First-principles data

| formula | symmetry | method | calculated least direct gap with spin-orbit coupling [eV] |
|---|---|---|---|
| Au1 Ge1 La3 S7 | No. 173 | r²SCAN | 2.01 |